First-principles data

Crystal, Space group, System, Method, Remark, Result
IrPtP, F-43m, -, DFT (r2SCAN), -, Ir–P nearest-neighbor distance 2.43 Å; Pt–P nearest-neighbor distance 2.43 Å
trigonal YCoTeO6, P-31c, -, r²SCAN+U, -, vibrational free energy F_vib at T = 50 K 76 meV/atom; vibrational free energy F_vib at T = 100 K 75 meV/atom; vibrational free energy F_vib at T = 200 K 69 meV/atom; vibrational free energy F_vib at T = 298 K 55 meV/atom; vibrational free energy F_vib at T = 600 K -19 meV/atom; vibrational free energy F_vib at T = 1000 K -172 meV/atom
tetragonal Fe-Co compound Fe3Co4 (110) surface, I4/mmm, -, DFT (r2SCAN), -, r²SCAN ΔE_ads(F) -1.233 eV
monoclinic InSiTe3, C2/m, "H_i, Δμ at the growth limit of lowest defect ΔHf", r²SCAN+rVV10 with HSE06 band edges, further charges may be stable, formation energy (EF = Eg/2) 1.40 eV
tetragonal Ba-Co-Zn compound Ba2CoZn4, I4/mmm, -, DFT (r2SCAN), -, absolute value of the nuclear quadrupole coupling constant of cobalt 65.1 MHz; frequency of the uppermost Co NQR line 13.9 MHz
Nb2VRu5, Pbam, -, DFT (r2SCAN), -, real part of the dielectric function at 633 nm 19; imaginary permittivity ε″ at 633 nm 38
Nb2Cr4Zn3C3, C2/c, -, DFT (r2SCAN), -, magnetization M 0.00 μB per atom
tetragonal Ba-Au-Cu compound Ba2AuCu, P4/mmm, -, MS1, -, DOS within ~0.2 eV of EF 0.875 states/eV per atom
orthorhombic Hg2CdTe2S, Cmc2_1, -, r²SCAN+rVV10, -, pressure derivative of the highest mode frequency 10.0 cm-1/GPa; −∂ln ν/∂ln V for the topmost phonon mode 1.77; min. Grüneisen γ (modes ≥ 50 cm-1) 1.2; bulk modulus B 48 GPa
orthorhombic InAlS3 (indium aluminum sulfide), Cmc2_1, -, r²SCAN+rVV10, -, average volume of indium atoms by Bader partitioning 17.6 Å^3; average volume of aluminum atoms by Bader partitioning 5.1 Å^3; average volume of sulfur atoms by Bader partitioning 27.3 Å^3
triclinic C6H5K2NaO7, P-1, "V_O, Wyckoff position 2i (0.41, 0.09, 0.2), chemical potentials set by the decomposition products", r²SCAN+rVV10 with HSE06 band edges, further charges may be stable, formation energy (EF = Eg/2) -0.04 eV
orthorhombic CdB2O4, Cccm, -, hybrid DFT (HSE06), doubtful, orientationally averaged effective hole mass (harmonic average) 1.684 mₑ
PbGd2F8, C2/m, -, DFT (r2SCAN), -, abs(m_spin) on Gd (SOC) 6.84 μB
monoclinic Mg-Pd-Au compound Mg4Pd3Au2, C2/m, -, DFT (r2SCAN), -, shear modulus G 35.0 GPa; Young's modulus E 94.5 GPa; Poisson's ratio 0.35; density 9.16 g cm⁻³; bulk modulus 106 GPa; AU 3.5
cubic Mg5Pt10Si16 (magnesium platinum silicide), F-43m, -, DFT (r2SCAN), -, plasma energy 1.63 eV; RMS Fermi velocity 2.90 ×10⁵ m/s; ρλ 60.1 ×10⁻¹⁶ Ω m²
YPdGa, Pnma, "(001) surface, 3.8 Å film", hybrid DFT (HSE06), doubtful: it includes the strain energy of another functional's geometry, specific surface energy 1.32 J m-2
Mg3Sc2Au2Zn, P-4m2, "Ga substituting for Zn, 1 in 4", DFT (r2SCAN), -, a-axis length 4.701 Å; c-axis length 6.733 Å; average distance from the impurity site to the 8 nearest atoms 2.853 Å; lattice volume change on a per-atom basis 0.182 %
rhombohedral Ca3BN2I3, R32, -, r²SCAN+rVV10, -, E_form -1.65 eV/atom
monoclinic CrTiTe5 (chromium titanium telluride), P2_1/m, -, r²SCAN+rVV10, -, energy barrier for interlayer sliding 6.36 meV/Å²; barrier height for layer gliding (at the higher-barrier gap where there are two) 6.36 meV/Å²
La2Mg4IrCu, Amm2, -, DFT (r2SCAN), -, plasma energy 2.88 eV; RMS Fermi velocity 3.85 ×10⁵ m/s; ρλ 25.0 ×10⁻¹⁶ Ω m²; lowest plasma frequency ωp 1.77 eV; highest plasma frequency ωp in any direction 4.00 eV; best-axis ρλ 13.8 ×10⁻¹⁶ Ω m²
Mn2CrSiS6, R3, -, DFT-PBEsol, -, DOS within ~0.2 eV of EF 0.430 states/eV per atom; near-EF spin polarization -98.58 %; maximum local spin moment 2.394 μB
orthorhombic Rh-Cu compound RhCu, Pmmn, -, DFT (r2SCAN), -, hyperbolic bandwidth 0.00 eV; avg. Im ε_inter for λ from 800 to 2500 nm 66
rhombohedral Pd2PtTe3Se3, R3, -, MACE-MPA-0 (machine-learned potential), -, polycrystalline shear modulus in the Voigt-Reuss-Hill approximation 20.47 GPa; Young's modulus (Voigt–Reuss–Hill average) 54.32 GPa; maximum phonon frequency at Γ (simulation cell) 171.5 cm^-1; PdTeSe–PtTeSe mixing energy (P3m1 endmembers as reference) -1.299 meV/atom; VRH Poisson's ratio 0.327; aggregate compressional wave velocity VP 3.129 km s⁻¹
In(101) deposited on ThO2(110), -, -, r²SCAN+rVV10 with HSE06 band edges, -, Schottky barrier to the conduction band 2.17 eV
hexagonal Ce-Pd-In compound CePdIn, P-62m, -, DFT (r2SCAN), -, per-atom electron population of the occupied Ce(5d) states 2.1; centroid of the occupied Ce 5d PDOS (EF = 0) -2.18 eV; per-atom electron population of the occupied Ce(4f) states 1.2; centroid of the occupied Ce 4f PDOS (EF = 0) -0.25 eV; per-atom electron population of the occupied Pd(4d) states 9.2; centroid of the occupied Pd 4d PDOS (EF = 0) -3.30 eV
tetragonal HfPdAs2 (hafnium palladium arsenide), P4/nmm, -, DFT (r2SCAN), -, L* value 79; a* 4; CIE 1976 b* coordinate 2; chroma (C*ab) 5
C18H16S2, P-1, -, r²SCAN+rVV10 shifted to the HSE06 gap, -, n(589 nm) at 27° from the a axis 1.66; refractive index at 589 nm in a direction 22° from the b axis 2.32; index of refraction at 589 nm for light polarized 14° from the c-axis 2.91
orthorhombic KTlAu2I4 (potassium thallium gold iodide), I222, "biaxial ε∥ = -3.6%, (010) plane", MN12-SX, -, computed band gap 3.39 eV
orthorhombic Hf-Co-Cu-Au compound Hf6Co4Cu5Au, Amm2, uniaxial strain ∥ [001]: -2.4%, MS0, -, computed band gap 0.00 eV
CaCoSi2O6 pyroxene (110) surface, -, "top layer O, then Co, O and Si, from the bulk band edges", r²SCAN+U, -, surface EA 3.08 eV
RhPO4, Imma, -, DFT (r2SCAN), -, electronic part of the relative permittivity (εel) 4.64; lattice contribution to the permittivity ε_latt 2.18; RI 2.15; birefringence magnitude 0.051; reflectivity below the band gap 0.134; optical polarizability 9.59 Å³ per formula unit
trigonal Ba2(BO3)Br, P-3m1, Br_O, r²SCAN with HSE06 band edges, -, zero-phonon line for hole capture in charge state 0 2.85 eV; Franck–Condon shift for hole capture at charge 0 1.92 eV; avg. phonon energy (h⁺ capture at q = 0) 83 meV